A15 niobium-tin (gap: HSE06, wavelength: 193, period: 100, width: 30, height: 150) was studied in PBEsol, with independent particles, where its n (film, λ = 193 nm) equals 1.66 and its film k at 193 nm equals 2.50.